DFT results

| compound | space group | method | result |
|---|---|---|---|
| K$_{2}$O$_{8}$P$_{2}$Zr | P-3, trigonal | DFT (r2SCAN) | K 3p electron count per atom (filled states) 6.0; occupied K 3p band centre relative to the VBM -11.14 eV; Zr 4d electron count per atom (filled states) 1.7; occupied Zr 4d band centre relative to the VBM -3.79 eV; P 3p electron count per atom (filled states) 1.0; occupied P 3p band centre relative to the VBM -4.62 eV |
| La2Zn4InGa3 | P-4m2 | DFT (r2SCAN) | Ga 4p electron count per atom (filled states) 2.8; band center ε_4p − E$_{F}$ of occupied Ga states -2.54 eV |
| KSn$_{2}$ | P6$_{3}$/mmc, hexagonal | DFT (r2SCAN) | K 3p electron count per atom (filled states) 6.0; band center ε_3p − E$_{F}$ of occupied K states -15.08 eV; Sn 5s electron count per atom (filled states) 1.6; band center ε_5s − E$_{F}$ of occupied Sn states -6.75 eV; Sn 5p electron count per atom (filled states) 2.7; band center ε_5p − E$_{F}$ of occupied Sn states -2.48 eV |
| CaLaO$_{6}$SbSr | P-1, triclinic | DFT (r2SCAN) | Sb 5p electron count per atom (filled states) 1.1; occupied Sb 5p band centre relative to the VBM -3.85 eV; O 2p electron count per atom (filled states) 5.1; occupied O 2p band centre relative to the VBM -1.61 eV |
| Ba$_{3}$Fe$_{2}$O$_{9}$Pt | P6$_{3}$mc, hexagonal | r2SCAN+U | O 2p electron count per atom (filled states) 5.1; occupied O 2p band centre relative to the VBM -2.74 eV |
| Ba$_{3}$In$_{2}$Rh$_{3}$ | Pnma, orthorhombic | DFT (r2SCAN) | In 5p electron count per atom (filled states) 2.2; band center ε_5p − E$_{F}$ of occupied In states -2.18 eV |
| AlLa$_{2}$ | Pnma, orthorhombic | DFT (r2SCAN) | La 5d electron count per atom (filled states) 2.3; band center ε_5d − E$_{F}$ of occupied La states -1.44 eV; La 4f electron count per atom (filled states) 0.1; band center ε_4f − E$_{F}$ of occupied La states -0.88 eV; Al 3p electron count per atom (filled states) 2.1; band center ε_3p − E$_{F}$ of occupied Al states -1.35 eV |
| C$_{2}$H$_{5}$N$_{3}$S$_{2}$ | P2$_{1}$, monoclinic | r2SCAN+rVV10 | C 2p electron count per atom (filled states) 1.9; occupied C 2p band centre relative to the VBM -6.48 eV; H 1s electron count per atom (filled states) 0.5; occupied H 1s band centre relative to the VBM -8.62 eV; N 2p electron count per atom (filled states) 3.7; occupied N 2p band centre relative to the VBM -6.47 eV |